With rev-vdW-DF2, we obtain for MgCu2-type LuAl2 a unit cell volume of 457.4 Å³ and a number of formula units Z of 8.
Calculations on tetragonal Rb2OsO2F4 (space group I4/mmm) with rev-vdW-DF2 yield a unit cell volume of 322.0 Å³ and a number of atoms in the cell of 18.
With DFT-r2SCAN, we obtain for Tl2UTe3O12 (space group R-3m) a unit cell volume (hexagonal axes) of 882.4 Å³ and a number of formula units Z of 3.
Calculations on tetragonal Mg2VF6 (space group P42/mnm) with r2SCAN+U yield a unit cell volume of 205.2 Å³, a number of formula units Z of 2 and a volume per atom of 11.40 Å³.
With r2SCAN+rVV10, we obtain for trigonal GeIn4STe6 (space group P-3m1) a unit cell volume of 353.9 Å³, a number of atoms in the cell of 12 and a volume per atom of 29.49 Å³.
With vdW-DF, we obtain for hexagonal close-packed Tc a unit cell volume of 29.97 Å³, a number of atoms in the cell of 2 and a volume per atom of 14.99 Å³.
Calculations on orthorhombic Zn3Pd5 (space group Cmmm) with DFT-r2SCAN yield a unit cell volume (Z = 2) of 229.3 Å³.
With DFT-r2SCAN, we obtain for Pd5Ga2Al (space group Pbam) a unit cell volume of 231.2 Å³ and a number of formula units Z of 2.
Calculations on tetragonal ordered Zr0.25Ti0.75Co (space group P4/mmm) with DFT-PBE yield a unit cell volume (8 atoms) of 112.2 Å³ and a volume per atom of 14.02 Å³.
Calculations on orthorhombic RhPtCuAl3 (space group Pmm2) with BEEF-vdW yield a unit cell volume (Z = 1) of 102.0 Å³ and a volume per atom of 17.01 Å³.
With SevenNet-l3i5 (machine-learned potential), we obtain for tetragonal Ta4WRu3 (space group I4/mmm) a unit cell volume (16 atoms) of 260.4 Å³.
With SCAN, we obtain for chalcopyrite CdSiP2 a unit cell volume (Z = 4) of 336.6 Å³.